DFT results

According to r2SCAN+rVV10 with HSE06 band edges, interstitial H in MgZnTe2 (space group P-4m2) has a (+/−) transition level above the valence band of 1.14 eV and a (+/−) transition level below the conduction band of 1.41 eV.